Computed values

Calculations on Bi3Mg2Sb3O14 (R-3m) with r2SCAN yield an ab-plane effective electron mass of 0.82 mₑ and an electron effective mass along c of 1.6 mₑ. Calculations on Mg8SeSTe6 (Pm) with TPSSh yield an alloy formation enthalpy from the Pmn21 parent compounds Mg4STe3 and Mg4SeTe3 of 0.773 meV atom⁻¹. Calculations on Se2S (P1) with r2SCAN+rVV10 and r2SCAN yield a maximum e_33 over all directions of 0.11 C/m2, a magnitude of the hydrostatic piezoelectric strain constant of 4.3 pC/N, a largest squared thickness coupling factor of 1.2 %, a largest effective transverse piezoelectric coefficient of a clamped film of 0.09 C/m2 and a max. energy harvesting FoM of 0.13 GPa. With r2SCAN with HSE06 band edges, we obtain for tin on the arsenic site in zinc monoarsenide (Pbca) (optimal growth conditions for forming the defect) an E_form at the VBM (q = 0) of 1.54 eV and an E_form at the VBM (q = -1) of 1.55 eV. Calculations on the Zr2Rh2In(100) surface (P4/mbm) (11.2 Å thick film) with r2SCAN yield a mean nearest-neighbor separation of 2.714 Å, a slab thickness d between the centres of the outermost atoms of 9.641 Å and a shortest interatomic distance d_min of 2.624 Å. With r2SCAN, we obtain for a self-trapped hole in CZTS (I-42m) (remark: no self-trapped carrier was found) an E_trap of 0.00 eV. Calculations on La3Ir4Zn4 (Immm) with r2SCAN yield a ΔH_f of -0.59 eV per atom. With r2SCAN, we obtain for V6GaGe (Pm-3) a mean V Bader volume of 12.1 Å³, a mean Ga Bader volume of 17.2 Å³ and a mean Ge Bader volume of 18.6 Å³. Calculations on tungsten diarsenide (C2/m) with linear response in r2SCAN yield an electron-phonon coupling parameter λ_el-ph of 0.55. Calculations on Ce4WO10 (I4/m) with r2SCAN+U yield a minimum tungsten–oxygen bond distance d_min of 2.20 Å and a minimum cerium–oxygen bond distance d_min of 2.32 Å. With r2SCAN+rVV10, we obtain for amorphous aluminum hafnium lanthanum titanium oxide (Hf/(Al+Hf+La+Ti) = 0.18, La/(Al+Hf+La+Ti) = 0.16, Ti/(Al+Hf+La+Ti) = 0.11) (remark: a learned potential made the glass) a k_min(300 K) in the Cahill-Pohl model of 1.1 W/(m·K), a κ_min (Cahill-Pohl, high-T limit) of 1.3 W/(m·K), a longitudinal wave velocity of 5.88 km/s and a shear wave velocity of 3.14 km/s. With r2SCAN+rVV10, we obtain for CsMgAuS2 (Cmme) a minimum gold–sulfur bond distance d_min of 2.33 Å, a minimum magnesium–sulfur bond distance d_min of 2.47 Å and a minimum cesium–sulfur bond distance d_min of 3.51 Å. Calculations on sodium germanate (Cmc2_1) with HSE06 yield a calculated smallest valence-to-conduction band separation at the same k-point of 5.16 eV and a calculated fundamental gap including spin–orbit effects of 4.92 eV. With r2SCAN, we obtain for CuV2S4 (Fd-3m) an ω_p of 1.15 eV, an RMS Fermi velocity of 1.33 ×10⁵ m/s, a ρλ of 53.3 ×10⁻¹⁶ Ω m² and a degree of transport spin polarisation of 99 %. Calculations on P63/mmc MgMoN2(0001) on I41/amd BaCu2O2(100) with r2SCAN+rVV10 yield a separation work of 2.18 J m⁻², a shortest film–substrate distance of 1.87 Å and a potential step due to the interface dipole of 0.57 eV. With r2SCAN+rVV10, we obtain for C2H3ClCu2N4S (C2/c) an electron effective mass for density of states calculations of 12 mₑ, a N_c at 300 K of 9.9e+20 cm^-3, an energy offset of the second conduction band from the first of 0.00 eV, a m_h of 20 mₑ, an effective hole mass for density of states calculations of 12 mₑ and a 300 K effective density of valence-band states N_V of 1.1e+21 cm^-3. With r2SCAN, we obtain for Y3CS2 (C2/m) a mean Y Bader volume of 14.6 Å³, a mean C Bader volume of 21.4 Å³ and a mean S Bader volume of 26.6 Å³. With r2SCAN, we obtain for Y4IrAu3 (P4/mmm) a resistivity–mean free path product along the worst axis of 13.6 ×10⁻¹⁶ Ω m². Calculations on Cu(001) on MgF2(110) (rutile structure) with r2SCAN+rVV10 yield a metal–substrate distance of 2.03 Å. Calculations on RbAgZrSe3 (P2_1/m) with r2SCAN+rVV10 yield a mean Rb Bader volume of 27.6 Å³, a mean Ag Bader volume of 19.6 Å³, a mean Zr Bader volume of 13.5 Å³ and a mean Se Bader volume of 33.4 Å³. With r2SCAN+U, we obtain for nickel pyroarsenate (P1) a shear modulus of 57.2 GPa, a modulus of elasticity of 148 GPa, a Poisson's ratio of 0.30, a ρ of 4.99 g/cc, a hydrostatic bulk modulus of 119 GPa and an elastic anisotropy index Aᵁ of 0.28. Calculations on a complex of a substitutional silicon atom and a substitutional tin atom in carbon (Fd-3m) with r2SCAN (remark: Si_C–Sn_C(-2) may not be converged) yield a (0/2-) defect level above the top of the valence band of 3.89 eV. With r2SCAN, we obtain for Lu2MnO2Se2 (P-4m2) an electron effective mass for density of states calculations of 1.8 mₑ, a N_c at 300 K of 6.2e+19 cm^-3, an energy of the next same-spin conduction band above the lowest conduction band of 0.10 eV, a m_h of 1.1 mₑ, an effective hole mass for density of states calculations of 2.2 mₑ and a 300 K effective density of valence-band states N_V of 8.5e+19 cm^-3. With r2SCAN+U, we obtain for Ga2VMoO6 (C2/c) a phonon contribution to the Helmholtz free energy (T = 50 K) of 71 meV atom⁻¹, a phonon contribution to the Helmholtz free energy (T = 100 K) of 70 meV atom⁻¹, a phonon contribution to the Helmholtz free energy (T = 200 K) of 62 meV atom⁻¹, a phonon contribution to the Helmholtz free energy (T = 298 K) of 47 meV atom⁻¹, a phonon contribution to the Helmholtz free energy (T = 600 K) of -34 meV atom⁻¹ and a phonon contribution to the Helmholtz free energy (T = 1000 K) of -196 meV atom⁻¹.